Simulation summary

r2SCAN+rVV10 run on Tl3Ba2US6 in C2/m, no. 12 finished: total magnetic moment per atom = 0.0 μB per atom
r²SCAN run on La3Mg2Rh3 in P63/mcm, no. 193 finished: total magnetic moment per atom = 0.1 μB per atom
r2SCAN+rVV10 run on CuTaF8 in P21/m, no. 11 finished: total magnetic moment per atom = 0.0 μB per atom
r²SCAN run on K4Cu4OCl10 in C2/c, no. 15 finished: total magnetic moment per atom = 0.0 μB per atom
r2SCAN+U run on NbV3O10 in P21, no. 4 finished: total magnetic moment per atom = 0.0 μB per atom
r2SCAN+rVV10 run on copper(II) chloride (CuCl2) in Pnnm, no. 58 finished: total magnetic moment per atom = 0.0 μB per atom
r²SCAN run on hcp Co in P63/mmc, +2% uniaxial strain along [1-100] finished: total magnetic moment per atom = 1.7 μB per atom; vs lab value: unstrained Co (P63/mmc): saturation moment per atom 1.716 μB (extrapolated to 0 K)
r²SCAN run on ZnSi2O5 in P21 finished: total magnetic moment per atom = 0.0 μB per atom
r2SCAN+rVV10 run on Tl2SnSiTe4 in P21/c finished: total magnetic moment per atom = 0.0 μB per atom
mBEEF run on Nb3VAs4Te4 in C2, no. 5, at 8 GPa finished: total magnetic moment per atom = 0.2 μB per atom
r²SCAN run on FeNi9Li2 in P4/mmm, no. 123, lattice fixed to that of FeNi9Cu2 finished: total magnetic moment per atom = 0.7 μB per atom
optB86b-vdW run on MgNi3C in Pm-3m, no. 221 finished: total magnetic moment per atom = 0.0 μB per atom
M06-SX run on Mn2CoSi in F-43m, no. 216 (remark: doubtful: the cells may be in different spin or electronic states, so their differences needn't come from the stated change) finished: total magnetic moment per atom = 0.6 μB per atom
r²SCAN run on Mg2GaF7 in P42/mnm, no. 136 finished: total magnetic moment per atom = 0.0 μB per atom
r2SCAN+rVV10 run on La2Be3B6O15 in Cc, no. 9 finished: total magnetic moment per atom = 0.0 μB per atom
LDA run on B2 NiMn in Pm-3m, no. 221 finished: total magnetic moment per atom = 2.2 μB per atom